Computed values

formula & space group & method & remark & result \\
\hline
iron trigallide & P42/mnm, tetragonal & r²SCAN & - & cell volume (Z = 4) 248.5 Å³ \\
Pb2PoS & P-3m1, trigonal & r²SCAN & - & cell volume (8 atoms) 255.9 Å³; volume per atom 31.99 Å³ \\
KZnSb & P63/mmc, hexagonal & r²SCAN & - & cell volume 187.0 Å³; number of formula units Z 2; volume per atom 31.17 Å³ \\
mercuric bromide & P-3m1, trigonal & r²SCAN+D3(BJ) & - & cell volume 89.21 Å³; number of formula units Z 1; volume per atom 29.74 Å³ \\
rock-salt chromium nitride & Fm-3m, cubic & GGA-PBEsol & not the ground state & cell volume 66.55 Å³; number of atoms in the cell 8 \\
BaEuTi2O6 & I-42m, tetragonal & MACE-MPA-0 (machine-learned potential) & - & cell volume (20 atoms) 253.9 Å³; volume per atom 12.69 Å³ \\
HfReSi & P-62m, hexagonal & r²SCAN & - & cell volume 140.7 Å³; number of formula units Z 3 \\
α-tin & Fd-3m, cubic & PET-OMAD-S (machine-learned potential) & - & cell volume (8 atoms) 278.3 Å³ \\
SrPt3Ga2 & P6/mmm, hexagonal & PET-OMAD-S (machine-learned potential) & - & cell volume (Z = 1) 108.2 Å³ \\
InB4NSb4 & R3m, rhombohedral & r²SCAN & - & cell volume (hexagonal axes) 534.6 Å³; number of formula units Z 3 \\
Ag7AuCuSn2 & Cm, monoclinic & HSE & - & cell volume 398.6 Å³; number of formula units Z 2; volume per atom 18.12 Å³ \\
PbLuO2F & Pnma, orthorhombic & r²SCAN+rVV10 & - & cell volume 322.4 Å³; number of formula units Z 4 \\